DFT (r2SCAN) gives MoSi2-type PdTi2 a magnetic moment per formula unit of 0.00 μB.
DFT (r2SCAN) predicts that MgSnN2 in Pna21 has a magnetic moment per formula unit of 0.00 μB.
DFT (r2SCAN) predicts that the Ta-Mo compound TaMo2 in Fmmm, No. 69 has a magnetic moment per formula unit of 0.00 μB.
DFT (r2SCAN) predicts that the Ba-Mg-Pd compound BaMg2Pd in Cmcm, No. 63 has a magnetic moment per formula unit of 0.00 μB.
DFT-LDA predicts that AlHSe in P3m1, No. 156 has a magnetic moment per formula unit of 0.00 μB.
r2SCAN+rVV10 predicts that Zn2Cd2TeSe3 in C2, No. 5 has a magnetic moment per formula unit of 0.00 μB.
DFT (PBEsol) predicts that the titanium vanadium oxide TiV3O6 in R3, No. 146 (remark: other calculations of this phase find no net moment) has a magnetic moment per formula unit of 1.21 μB.
DFT (PBE) predicts that cubic FeBiO3 (remark: another spin order may be lower) has a magnetic moment per formula unit of 2.72 μB.
DFT (PBE) predicts that the rhodium telluride Rh3Te8 in R-3, No. 148 has a magnetic moment per formula unit of 0.00 μB.
hybrid DFT (HSE06) gives the silver indium gallium selenide Ag2InGaSe4 in I-4, No. 82 a magnetic moment per formula unit of 0.00 μB.
DFT (r2SCAN) predicts that the Zr-Cr-Ru compound Zr6CrRu5 in Immm, No. 71 has a magnetic moment per formula unit of 1.96 μB.
r2SCAN+rVV10 predicts that the radium bismuth iodide Ra2BiI in R-3m, No. 166 has a magnetic moment per formula unit of 0.00 μB.
DFT (r2SCAN) predicts that the sodium yttrium zirconium nitride NaY6Zr2N9 in P-6m2, No. 187 has a magnetic moment per formula unit of 0.00 μB.
DFT (PBE) predicts that half-Heusler PtScSb has a magnetic moment per formula unit of 0.00 μB.
DFT (r2SCAN) gives the Mn-Co-Ir compound MnCo2Ir in Cmcm, No. 63 a magnetic moment per formula unit of 8.67 μB.
WC predicts that Mn2FeGa in P4/mmm (remark: other calculations of this phase find no net moment) has a magnetic moment per formula unit of 5.60 μB.
r2SCAN+rVV10 gives the Mn-Pd compound Mn3Pd2 in C2/m, No. 12 a magnetic moment per formula unit of 0.00 μB.
LDA+U gives the nickel rhodium fluoride NiRhF6 in P312, No. 149 a magnetic moment per formula unit of 2.98 μB.
DFT (r2SCAN) predicts that the Fe-Co-Ni compound FeCo2Ni5 in Pbam, No. 55 has a magnetic moment per formula unit of 10.07 μB.
DFT (r2SCAN) predicts that the Li-La-Ga compound Li2LaGa2 in I4/mmm, No. 139 has a magnetic moment per formula unit of 0.00 μB.
DFT (r2SCAN) predicts that Sc3SnN2 in P63/mmc has a magnetic moment per formula unit of 0.00 μB.
DFT (r2SCAN) gives the Ti-Co-Au compound Ti5Co4Au in P4/mmm, No. 123 a magnetic moment per formula unit of 4.45 μB.
LAK gives the potassium molybdenum indium fluoride KMoIn2F6 in Fm-3m, No. 225 (remark: another spin order may be lower) a magnetic moment per formula unit of 3.0 μB.
hybrid DFT (HSE06) predicts that BaHfB2O6 in R-3, No. 148 has a magnetic moment per formula unit of 0.00 μB.